First-principles data

formula & symmetry & theory & result \\
\hline
Sr2CuRhO6 & I4/m & r2SCAN & plasma frequency 2.00 eV; rms Fermi velocity 3.05 ×10⁵ m/s; resistivity times mean free path 43.4 ×10⁻¹⁶ Ω m²; lowest plasma frequency 1.71 eV; highest plasma frequency 2.47 eV; resistivity times mean free path along best axis 33.4 ×10⁻¹⁶ Ω m² \\
Pt3CuAu2 & P-3m1 & r2SCAN & plasma frequency 6.84 eV; rms Fermi velocity 7.94 ×10⁵ m/s; resistivity times mean free path 8.50 ×10⁻¹⁶ Ω m²; lowest plasma frequency 5.56 eV; highest plasma frequency 7.40 eV; resistivity times mean free path along best axis 7.12 ×10⁻¹⁶ Ω m² \\
Y2Cu3Sn6 & I4mm & r2SCAN & plasma frequency 4.19 eV; rms Fermi velocity 7.30 ×10⁵ m/s; resistivity times mean free path 21.7 ×10⁻¹⁶ Ω m²; lowest plasma frequency 3.07 eV; highest plasma frequency 4.65 eV; resistivity times mean free path along best axis 18.1 ×10⁻¹⁶ Ω m² \\
Co2WGa & P4/mmm & r2SCAN & plasma frequency 4.58 eV; rms Fermi velocity 5.82 ×10⁵ m/s; resistivity times mean free path 14.5 ×10⁻¹⁶ Ω m²; lowest plasma frequency 3.94 eV; highest plasma frequency 4.87 eV; resistivity times mean free path along best axis 13.3 ×10⁻¹⁶ Ω m² \\
Y7Cu3 & P6_3mc & r2SCAN & plasma frequency 1.36 eV; rms Fermi velocity 1.51 ×10⁵ m/s; resistivity times mean free path 44.0 ×10⁻¹⁶ Ω m²; lowest plasma frequency 1.26 eV; highest plasma frequency 1.54 eV; resistivity times mean free path along best axis 38.1 ×10⁻¹⁶ Ω m² \\
MgPdIn4 & I4/mcm & r2SCAN & plasma frequency 5.32 eV; rms Fermi velocity 8.23 ×10⁵ m/s; resistivity times mean free path 15.6 ×10⁻¹⁶ Ω m²; lowest plasma frequency 4.46 eV; highest plasma frequency 6.72 eV; resistivity times mean free path along best axis 10.8 ×10⁻¹⁶ Ω m² \\
Sr2RhHfO6 & C2/m & r2SCAN & plasma frequency 1.85 eV; rms Fermi velocity 2.12 ×10⁵ m/s; resistivity times mean free path 32.0 ×10⁻¹⁶ Ω m²; lowest plasma frequency 1.81 eV; highest plasma frequency 1.89 eV; resistivity times mean free path along best axis 31.2 ×10⁻¹⁶ Ω m² \\
V2MoRu & Fm-3m & r2SCAN & plasma frequency 3.91 eV; rms Fermi velocity 4.64 ×10⁵ m/s; resistivity times mean free path 16.8 ×10⁻¹⁶ Ω m² \\
Mn2Pd5Pt & Pbam & r2SCAN & plasma frequency 5.47 eV; rms Fermi velocity 4.44 ×10⁵ m/s; resistivity times mean free path 8.89 ×10⁻¹⁶ Ω m²; lowest plasma frequency 5.40 eV; highest plasma frequency 5.53 eV; resistivity times mean free path along best axis 8.55 ×10⁻¹⁶ Ω m² \\
Sc5ZnGa4 & P4/mmm & r2SCAN & plasma frequency 3.29 eV; rms Fermi velocity 4.10 ×10⁵ m/s; resistivity times mean free path 20.9 ×10⁻¹⁶ Ω m²; lowest plasma frequency 2.46 eV; highest plasma frequency 3.64 eV; resistivity times mean free path along best axis 17.1 ×10⁻¹⁶ Ω m² \\
Ti3Se2 & I4/mmm & r2SCAN+rVV10 & plasma frequency 2.96 eV; rms Fermi velocity 4.02 ×10⁵ m/s; resistivity times mean free path 23.4 ×10⁻¹⁶ Ω m²; lowest plasma frequency 0.75 eV; highest plasma frequency 3.59 eV; resistivity times mean free path along best axis 15.9 ×10⁻¹⁶ Ω m² \\
Mg2NiIn & P4/mmm & r2SCAN & plasma frequency 6.53 eV; rms Fermi velocity 8.90 ×10⁵ m/s; resistivity times mean free path 11.8 ×10⁻¹⁶ Ω m² \\